Simulation summary

formula & space group & theory & result \\
\hline
orthorhombic TiSiS$_{2}$ & Pmm2 & PBE+D3(BJ) & cell volume (4 atoms) 65.80 Å³ \\
AuScF4 & Cmmm & MACE-MPA-0+D3(BJ) (machine-learned potential) & unit cell volume 208.1 Å³; number of atoms in the cell 12 \\